r²SCAN+rVV10 predicts that C$_{22}$H$_{10}$Br$_2$F$_4$ [#2] has a C 2p electron count per atom (filled states) of 2.7, an occupied C 2p band center relative to the valence band maximum of -5.28 eV, a H 1s electron count per atom (filled states) of 0.7, an occupied H 1s band center relative to the valence band maximum of -6.09 eV, a Br 4p electron count per atom (filled states) of 4.9 and an occupied Br 4p band center relative to the valence band maximum of -3.37 eV.
r2SCAN meta-GGA gives Pd4CuSb [C2/m] a Pd 4d electron count per atom (filled states) of 9.4, a DOS-weighted average of E − E$_F$ over occupied Pd 4d states of -2.85 eV, a Cu 3d electron count per atom (filled states) of 9.8, a DOS-weighted average of E − E$_F$ over occupied Cu 3d states of -2.47 eV, a Sb 5s electron count per atom (filled states) of 1.6 and a DOS-weighted average of E − E$_F$ over occupied Sb 5s states of -10.26 eV.
r2SCAN meta-GGA gives YZrSi$_2$ [#38] an Y 4d electron count per atom (filled states) of 2.4, a DOS-weighted average of E − E$_F$ over occupied Y 4d states of -2.32 eV, a Zr 4d electron count per atom (filled states) of 3.1, a DOS-weighted average of E − E$_F$ over occupied Zr 4d states of -1.91 eV, a Si 3p electron count per atom (filled states) of 2.9 and a DOS-weighted average of E − E$_F$ over occupied Si 3p states of -3.28 eV.
r²SCAN+rVV10 predicts that Cs$_3$Rb$_2$BaBr$_6$ [#12] has a Cs 5p electron count per atom (filled states) of 6.0, a DOS-weighted average of E − E$_F$ over occupied Cs 5p states of -11.53 eV, a Rb 4p electron count per atom (filled states) of 6.0, a DOS-weighted average of E − E$_F$ over occupied Rb 4p states of -13.90 eV, a Ba 5p electron count per atom (filled states) of 5.8 and a DOS-weighted average of E − E$_F$ over occupied Ba 5p states of -15.93 eV.
r2SCAN meta-GGA gives La$_3$Pd$_4$Zn$_4$ [#71] a La 5d electron count per atom (filled states) of 2.3, a DOS-weighted average of E − E$_F$ over occupied La 5d states of -2.47 eV, a La 4f electron count per atom (filled states) of 0.2, a DOS-weighted average of E − E$_F$ over occupied La 4f states of -1.96 eV, a Pd 4d electron count per atom (filled states) of 9.4 and a DOS-weighted average of E − E$_F$ over occupied Pd 4d states of -3.31 eV.
r2SCAN meta-GGA predicts that elpasolite Cs$_2$NaInF$_6$ has a Cs 5p electron count per atom (filled states) of 5.9, an occupied Cs 5p band center relative to the valence band maximum of -3.97 eV, an In 5s electron count per atom (filled states) of 0.4, an occupied In 5s band center relative to the valence band maximum of -3.41 eV, an In 5p electron count per atom (filled states) of 0.6 and an occupied In 5p band center relative to the valence band maximum of -2.23 eV.
r²SCAN+rVV10 predicts that PtCr$_2$O$_8$ [#12] has a Pt 5d electron count per atom (filled states) of 7.4, an occupied Pt 5d band center relative to the valence band maximum of -4.26 eV, a Cr 3d electron count per atom (filled states) of 3.9, an occupied Cr 3d band center relative to the valence band maximum of -4.43 eV, an O 2p electron count per atom (filled states) of 4.6 and an occupied O 2p band center relative to the valence band maximum of -3.39 eV.
r²SCAN+U predicts that KLi2UBr6 [C2/c] has a K 3p electron count per atom (filled states) of 6.0, an occupied K 3p band center relative to the valence band maximum of -13.98 eV, a U 6d electron count per atom (filled states) of 1.7, a U 5f electron count per atom (filled states) of 3.2, an occupied U 5f band center relative to the valence band maximum of -0.10 eV and a Br 4p electron count per atom (filled states) of 5.5.
r²SCAN+rVV10 gives Ba$_7$SrAu$_3$ [#8] a Ba 5p electron count per atom (filled states) of 6.0, a DOS-weighted average of E − E$_F$ over occupied Ba 5p states of -14.64 eV, an Au 5d electron count per atom (filled states) of 9.8 and a DOS-weighted average of E − E$_F$ over occupied Au 5d states of -5.00 eV.
r2SCAN meta-GGA predicts that KNaC$_2$ [#62] has a K 3p electron count per atom (filled states) of 6.0, an occupied K 3p band center relative to the valence band maximum of -12.76 eV, a C 2p electron count per atom (filled states) of 3.3 and an occupied C 2p band center relative to the valence band maximum of -1.28 eV.
r2SCAN meta-GGA predicts that Ca$_2$ScPd$_4$Ga$_3$ [#115] has a Sc 3d electron count per atom (filled states) of 1.8, a DOS-weighted average of E − E$_F$ over occupied Sc 3d states of -2.26 eV, a Pd 4d electron count per atom (filled states) of 9.3, a DOS-weighted average of E − E$_F$ over occupied Pd 4d states of -3.57 eV, a Ga 4s electron count per atom (filled states) of 1.4 and a DOS-weighted average of E − E$_F$ over occupied Ga 4s states of -6.61 eV.
r2SCAN meta-GGA gives FeNi2Pt [I-4m2] a Fe 3d electron count per atom (filled states) of 6.5, a DOS-weighted average of E − E$_F$ over occupied Fe 3d states of -3.61 eV, a Ni 3d electron count per atom (filled states) of 8.8, a DOS-weighted average of E − E$_F$ over occupied Ni 3d states of -2.14 eV, a Pt 5d electron count per atom (filled states) of 9.1 and a DOS-weighted average of E − E$_F$ over occupied Pt 5d states of -4.04 eV.
r²SCAN+U predicts that CuIrF6 [C2/c] has a Cu 3d electron count per atom (filled states) of 9.1, an occupied Cu 3d band center relative to the valence band maximum of -4.11 eV, an Ir 5d electron count per atom (filled states) of 6.4, an occupied Ir 5d band center relative to the valence band maximum of -3.24 eV, a F 2p electron count per atom (filled states) of 5.6 and an occupied F 2p band center relative to the valence band maximum of -4.72 eV.
r2SCAN meta-GGA predicts that Hf3CBi [Cmcm] has a Hf 5d electron count per atom (filled states) of 3.1, a DOS-weighted average of E − E$_F$ over occupied Hf 5d states of -2.56 eV, a C 2p electron count per atom (filled states) of 3.3, a DOS-weighted average of E − E$_F$ over occupied C 2p states of -3.76 eV, a Bi 6s electron count per atom (filled states) of 1.5 and a DOS-weighted average of E − E$_F$ over occupied Bi 6s states of -12.14 eV.
r2SCAN meta-GGA predicts that Mg$_2$Co$_2$Sn [#127] has a Co 3d electron count per atom (filled states) of 8.0, a DOS-weighted average of E − E$_F$ over occupied Co 3d states of -2.35 eV, a Sn 5s electron count per atom (filled states) of 1.6, a DOS-weighted average of E − E$_F$ over occupied Sn 5s states of -8.37 eV, a Sn 5p electron count per atom (filled states) of 3.6 and a DOS-weighted average of E − E$_F$ over occupied Sn 5p states of -3.66 eV.
r2SCAN meta-GGA predicts that Zr2Pt9Ge [P4/mmm] has a Ge 4p electron count per atom (filled states) of 2.6 and a DOS-weighted average of E − E$_F$ over occupied Ge 4p states of -5.39 eV.
r²SCAN+rVV10 predicts that Ba$_2$SnTe$_5$ [#62] has a Ba 5p electron count per atom (filled states) of 6.0, a DOS-weighted average of E − E$_F$ over occupied Ba 5p states of -14.03 eV, a Sn 5s electron count per atom (filled states) of 1.4, a DOS-weighted average of E − E$_F$ over occupied Sn 5s states of -8.85 eV, a Sn 5p electron count per atom (filled states) of 2.3 and a Te 5s electron count per atom (filled states) of 1.9.
r2SCAN meta-GGA gives NiRhPd$_6$ [#123] a Ni 3d electron count per atom (filled states) of 8.7, a DOS-weighted average of E − E$_F$ over occupied Ni 3d states of -1.95 eV, a Rh 4d electron count per atom (filled states) of 8.2, a DOS-weighted average of E − E$_F$ over occupied Rh 4d states of -2.46 eV, a Pd 4d electron count per atom (filled states) of 9.3 and a DOS-weighted average of E − E$_F$ over occupied Pd 4d states of -2.88 eV.
r²SCAN+rVV10 gives C$_{14}$H$_{28}$N$_2$O$_4$ [#2] a C 2p electron count per atom (filled states) of 2.9, an occupied C 2p band center relative to the valence band maximum of -4.24 eV, a H 1s electron count per atom (filled states) of 0.7, an occupied H 1s band center relative to the valence band maximum of -4.87 eV, an O 2p electron count per atom (filled states) of 4.7 and an occupied O 2p band center relative to the valence band maximum of -2.25 eV.
r2SCAN meta-GGA predicts that Zr$_2$IrAl$_3$ [#166] has a Zr 4d electron count per atom (filled states) of 3.1, a DOS-weighted average of E − E$_F$ over occupied Zr 4d states of -1.83 eV, an Ir 5d electron count per atom (filled states) of 8.1, a DOS-weighted average of E − E$_F$ over occupied Ir 5d states of -3.17 eV, an Al 3p electron count per atom (filled states) of 2.3 and a DOS-weighted average of E − E$_F$ over occupied Al 3p states of -3.46 eV.
r²SCAN+U+rVV10 predicts that Mn3BrCl7 [P3m1] has a Mn 3d electron count per atom (filled states) of 5.1, a DOS-weighted average of E − E$_F$ over occupied Mn 3d states of -3.92 eV, a Br 4p electron count per atom (filled states) of 5.5, a DOS-weighted average of E − E$_F$ over occupied Br 4p states of -2.17 eV, a Cl 3p electron count per atom (filled states) of 5.5 and a DOS-weighted average of E − E$_F$ over occupied Cl 3p states of -2.80 eV.
r2SCAN meta-GGA gives lithium nitridotungstate [#137] a W 5d electron count per atom (filled states) of 3.6, an occupied W 5d band center relative to the valence band maximum of -3.31 eV, a N 2p electron count per atom (filled states) of 4.5 and an occupied N 2p band center relative to the valence band maximum of -1.88 eV.
r2SCAN meta-GGA predicts that Mg$_2$ScUN$_4$ [#10] has a Sc 3d electron count per atom (filled states) of 1.3, an occupied Sc 3d band center relative to the valence band maximum of -3.24 eV, a U 6d electron count per atom (filled states) of 1.9, an occupied U 6d band center relative to the valence band maximum of -4.19 eV, a U 5f electron count per atom (filled states) of 2.7 and an occupied U 5f band center relative to the valence band maximum of -1.63 eV.
r²SCAN+rVV10 gives CaAgCl$_3$ [#12] an Ag 4d electron count per atom (filled states) of 9.9, an occupied Ag 4d band center relative to the valence band maximum of -1.55 eV, a Cl 3p electron count per atom (filled states) of 5.7 and an occupied Cl 3p band center relative to the valence band maximum of -2.18 eV.
r2SCAN meta-GGA gives LaIrO$_5$ [#2] an O 2p electron count per atom (filled states) of 4.7 and a DOS-weighted average of E − E$_F$ over occupied O 2p states of -2.98 eV.
r2SCAN meta-GGA predicts that La$_5$Co$_2$Zn [#140] has a Zn 3d electron count per atom (filled states) of 9.9 and a DOS-weighted average of E − E$_F$ over occupied Zn 3d states of -7.08 eV.
r²SCAN+rVV10 predicts that CsCaAsS4 [P21/m] has a Cs 5p electron count per atom (filled states) of 6.0, an occupied Cs 5p band center relative to the valence band maximum of -7.38 eV, an As 4s electron count per atom (filled states) of 1.4, an occupied As 4s band center relative to the valence band maximum of -12.80 eV, an As 4p electron count per atom (filled states) of 2.8 and a S 3p electron count per atom (filled states) of 4.8.
r2SCAN meta-GGA predicts that lutecium [#166] has a Lu 5d electron count per atom (filled states) of 2.1, a DOS-weighted average of E − E$_F$ over occupied Lu 5d states of -1.23 eV, a Lu 4f electron count per atom (filled states) of 14 and a DOS-weighted average of E − E$_F$ over occupied Lu 4f states of -5.03 eV.
r2SCAN meta-GGA predicts that RbLi6IrO6 [R-3m] has a Rb 4p electron count per atom (filled states) of 5.9, an occupied Rb 4p band center relative to the valence band maximum of -11.28 eV, an Ir 5d electron count per atom (filled states) of 6.4, an occupied Ir 5d band center relative to the valence band maximum of -4.43 eV, an O 2p electron count per atom (filled states) of 5.2 and an occupied O 2p band center relative to the valence band maximum of -3.32 eV.
r2SCAN meta-GGA gives LaPdAgZn [#160] an Ag 4d electron count per atom (filled states) of 9.8, a DOS-weighted average of E − E$_F$ over occupied Ag 4d states of -5.46 eV, a Zn 3d electron count per atom (filled states) of 10 and a DOS-weighted average of E − E$_F$ over occupied Zn 3d states of -7.49 eV.
r2SCAN meta-GGA predicts that Mg$_3$Pd$_2$Zn$_2$Ga$_4$ [#164] has a Pd 4d electron count per atom (filled states) of 9.4, a DOS-weighted average of E − E$_F$ over occupied Pd 4d states of -3.81 eV, a Zn 3d electron count per atom (filled states) of 10, a DOS-weighted average of E − E$_F$ over occupied Zn 3d states of -7.50 eV, a Ga 4s electron count per atom (filled states) of 1.5 and a DOS-weighted average of E − E$_F$ over occupied Ga 4s states of -6.58 eV.
r2SCAN meta-GGA gives KLi$_2$AsO$_4$ [#121] an O 2p electron count per atom (filled states) of 5.1 and an occupied O 2p band center relative to the valence band maximum of -1.57 eV.